At the r2SCAN level, DyB₂C₂ [P4/mbm] shows an interband ε2 (0.5 eV) of 16, an interband ε2 (0.75 eV) of 15, an interband ε2 (1 eV) of 4.8, an interband ε2 (1.25 eV) of 2.3, an interband ε2 (1.5 eV) of 1.3 and an interband ε2 (2 eV) of 5.6.
At the r2SCAN level, YPt₄Ga₂Al [R3̄m] shows an interband ε2 (0.5 eV) of 36, an interband ε2 (0.75 eV) of 62, an interband ε2 (1 eV) of 61, an interband ε2 (1.25 eV) of 34, an interband ε2 (1.5 eV) of 25 and an interband ε2 (2 eV) of 18.
At the r2SCAN level, CaPd₂Al₉ [I4₁/amd] shows an interband ε2 (0.5 eV) of 129, an interband ε2 (0.75 eV) of 98, an interband ε2 (1 eV) of 65, an interband ε2 (1.25 eV) of 48, an interband ε2 (1.5 eV) of 39 and an interband ε2 (2 eV) of 28.
At the r2SCAN level, SrAu₉Zn₃ [C2/m] shows an interband ε2 (0.5 eV) of 102, an interband ε2 (0.75 eV) of 59, an interband ε2 (1 eV) of 41, an interband ε2 (1.25 eV) of 31, an interband ε2 (1.5 eV) of 24 and an interband ε2 (2 eV) of 13.
At the r2SCAN level, Y₂RuIr₃Si₄ [P4̄m2] shows an interband ε2 (3 eV) of 11 and an interband ε2 (5 eV) of 8.3.
According to r2SCAN, La2Pd4GeSi3 [P-4m2] has an interband ε2 (0.5 eV) of 60, an interband ε2 (0.75 eV) of 45, an interband ε2 (1 eV) of 29, an interband ε2 (1.25 eV) of 21, an interband ε2 (1.5 eV) of 16 and an interband ε2 (2 eV) of 11.
According to r2SCAN, Lu4Rh7Ge6 [Im-3m] has an interband ε2 (0.5 eV) of 43, an interband ε2 (0.75 eV) of 28, an interband ε2 (1 eV) of 18, an interband ε2 (1.25 eV) of 16, an interband ε2 (1.5 eV) of 20 and an interband ε2 (2 eV) of 29.
At the r2SCAN level, La₂RuAgZn [P2₁/m] shows an interband ε2 (0.5 eV) of 71, an interband ε2 (0.75 eV) of 49, an interband ε2 (1 eV) of 37, an interband ε2 (1.25 eV) of 30, an interband ε2 (1.5 eV) of 26 and an interband ε2 (2 eV) of 22.
According to r2SCAN, CoPd₆Au [P4/mmm] has an interband ε2 (0.5 eV) of 72, an interband ε2 (0.75 eV) of 40, an interband ε2 (1 eV) of 39, an interband ε2 (1.25 eV) of 42, an interband ε2 (1.5 eV) of 32 and an interband ε2 (2 eV) of 19.
At the r2SCAN level, Sc₃Ru₃GeSi₂ [P6̄2m] shows an interband ε2 (0.5 eV) of 5.4, an interband ε2 (0.75 eV) of 25, an interband ε2 (1 eV) of 23, an interband ε2 (1.25 eV) of 21, an interband ε2 (1.5 eV) of 24 and an interband ε2 (2 eV) of 19.
At the r2SCAN level, Rh₂IrZn [P4/mmm] shows an interband ε2 (3 eV) of 17 and an interband ε2 (5 eV) of 5.9.
According to r2SCAN, Hf₃Rh₅ [Pbam] has an interband ε2 (0.5 eV) of 45, an interband ε2 (0.75 eV) of 47, an interband ε2 (1 eV) of 42, an interband ε2 (1.25 eV) of 34, an interband ε2 (1.5 eV) of 29 and an interband ε2 (2 eV) of 25.
At the r2SCAN level, YRh5InAs2 [P4/mmm] shows an interband ε2 (3 eV) of 12 and an interband ε2 (5 eV) of 7.0.
At the r2SCAN level, Ti₅Ga [P6̄2m] shows an interband ε2 (0.5 eV) of 42, an interband ε2 (0.75 eV) of 57, an interband ε2 (1 eV) of 53, an interband ε2 (1.25 eV) of 42, an interband ε2 (1.5 eV) of 37 and an interband ε2 (2 eV) of 24.
At the r2SCAN level, Mg₈RhAg₂ [C2/m] shows an interband ε2 (0.5 eV) of 95, an interband ε2 (0.75 eV) of 54, an interband ε2 (1 eV) of 37, an interband ε2 (1.25 eV) of 22, an interband ε2 (1.5 eV) of 16 and an interband ε2 (2 eV) of 18.
According to r2SCAN, Sc₅Rh₆Sn [Immm] has an interband ε2 (0.5 eV) of 76, an interband ε2 (0.75 eV) of 56, an interband ε2 (1 eV) of 41, an interband ε2 (1.25 eV) of 31, an interband ε2 (1.5 eV) of 21 and an interband ε2 (2 eV) of 12.
According to r2SCAN, Sr₂MgPtO₆ [Fm3̄m] has an interband ε2 (3 eV) of 0.18 and an interband ε2 (5 eV) of 3.3.
At the r2SCAN level, La₈IrIn₂ [C2/m] shows an interband ε2 (0.5 eV) of 71, an interband ε2 (0.75 eV) of 53, an interband ε2 (1 eV) of 40, an interband ε2 (1.25 eV) of 35, an interband ε2 (1.5 eV) of 33 and an interband ε2 (2 eV) of 23.
At the r2SCAN level, Mn₂Ni₉Ga [P4/mmm] shows an interband ε2 (3 eV) of 15 and an interband ε2 (5 eV) of 6.3.
At the r2SCAN level, In₃Ga₉Al₂ [Immm] shows an interband ε2 (3 eV) of 8.0 and an interband ε2 (5 eV) of 1.6.
According to r2SCAN, Zr₂NiGa₈ [P4/mmm] has an interband ε2 (3 eV) of 20 and an interband ε2 (5 eV) of 11.
At the r2SCAN level, K2NiF4-type Ba2RuO4 [I4/mmm] shows an interband ε2 (3 eV) of 2.5 and an interband ε2 (5 eV) of 2.5.
According to r2SCAN, BaPdPt₂In₄ [R3̄m] has an interband ε2 (0.5 eV) of 51, an interband ε2 (0.75 eV) of 52, an interband ε2 (1 eV) of 30, an interband ε2 (1.25 eV) of 25, an interband ε2 (1.5 eV) of 19 and an interband ε2 (2 eV) of 9.9.
According to r2SCAN, CaPt2Ge2 [C2/m] has an interband ε2 (0.5 eV) of 31, an interband ε2 (0.75 eV) of 24, an interband ε2 (1 eV) of 22, an interband ε2 (1.25 eV) of 15, an interband ε2 (1.5 eV) of 14 and an interband ε2 (2 eV) of 12.